{"formula": "SrLaZnIn", "sg": "F-43m, #216", "xc": "r²SCAN", "unit cell volume [Å³]": 484.5, "number of atoms in the cell": 16}
{"formula": "W2GaC", "sg": "R3m, #160", "xc": "LDA", "unit cell volume (hexagonal axes) [Å³]": 152.4, "number of atoms in the cell": 12, "volume per atom [Å³]": 12.70}
{"formula": "Zr7TiNb8O24N8", "sg": "P1, #1", "xc": "HSE06", "unit cell volume [Å³]": 512.6, "number of formula units Z": 1}
{"formula": "MgNi2O3", "sg": "P-3m1", "xc": "PBEsol", "unit cell volume (6 atoms) [Å³]": 53.07}
{"formula": "CsTlBr2", "sg": "R-3m, #166", "xc": "LDA", "unit cell volume (hexagonal axes) [Å³]": 452.9, "number of formula units Z": 3, "volume per atom [Å³]": 37.74}
{"formula": "RbBrF2", "sg": "R-3m, #166", "xc": "PBEsol+D3(BJ)", "unit cell volume (hexagonal axes, Z = 3) [Å³]": 309.5}
{"formula": "LiZr2RhIrCuSn2", "sg": "R3m, #160", "xc": "r2SCAN+rVV10", "unit cell volume (hexagonal axes, Z = 3) [Å³]": 399.8}
{"formula": "SbBP2", "sg": "P3m1, #156", "xc": "SCAN", "unit cell volume (8 atoms) [Å³]": 148.6}
{"formula": "SrCu2O2", "sg": "I41/amd, #141", "xc": "vdW-DF3-opt2", "unit cell volume [Å³]": 292.0, "number of formula units Z": 4}
{"formula": "Li2NiSn2", "sg": "I41/amd, #141", "xc": "r²SCAN", "unit cell volume [Å³]": 359.2, "number of formula units Z": 4}
{"formula": "L10 TiGa", "xc": "LDA", "unit cell volume [Å³]": 29.24, "number of formula units Z": 1, "volume per atom [Å³]": 14.62}
{"formula": "Zr3Co4Ge2Si2", "sg": "Immm", "xc": "MACE-MPA-0 (machine-learned potential)", "unit cell volume [Å³]": 323.5, "number of atoms in the cell": 22}
{"formula": "Ba2CuMoO6", "sg": "I4/mmm, #139", "xc": "r²SCAN", "unit cell volume [Å³]": 267.6, "number of atoms in the cell": 20}
{"formula": "LiPd2PtH2", "sg": "Pmm2", "xc": "r²SCAN", "unit cell volume [Å³]": 62.52, "number of atoms in the cell": 6}
{"formula": "YScS2", "sg": "R-3m, #166", "xc": "r²SCAN", "unit cell volume (hexagonal axes) [Å³]": 232.4, "number of formula units Z": 3}
{"formula": "KMoCl4", "sg": "Cmc21, #36", "xc": "r2SCAN+U+rVV10", "unit cell volume [Å³]": 641.5, "number of atoms in the cell": 24, "volume per atom [Å³]": 26.73}
{"formula": "RuPb2TaO6", "sg": "Fm-3m, #225", "xc": "SevenNet-l3i5 (machine-learned potential)", "unit cell volume [Å³]": 528.5, "number of atoms in the cell": 40}
{"formula": "Lu2PtSi", "sg": "Amm2, #38", "xc": "r²SCAN", "unit cell volume (8 atoms) [Å³]": 165.7}
{"formula": "alpha-CsPbI3", "sg": "Pm-3m", "xc": "TPSS", "unit cell volume [Å³]": 262.2, "number of atoms in the cell": 5}
{"formula": "TaSBr", "sg": "Imm2", "xc": "PBEsol", "unit cell volume [Å³]": 518.6, "number of formula units Z": 8}
{"formula": "MnCu4Au5", "sg": "P4/mmm, #123", "xc": "r²SCAN", "unit cell volume (Z = 1) [Å³]": 149.0}
{"formula": "MoPt3", "sg": "I4/mmm, #139", "xc": "PBEsol", "unit cell volume [Å³]": 119.4, "number of formula units Z": 2, "volume per atom [Å³]": 14.92}
{"formula": "Ta2NbN3", "sg": "Cm, #8", "xc": "BEEF-vdW", "unit cell volume [Å³]": 131.8, "number of formula units Z": 2, "volume per atom [Å³]": 10.98}
{"formula": "LaSn", "sg": "Cmcm, #63", "xc": "r²SCAN", "unit cell volume (8 atoms) [Å³]": 258.8}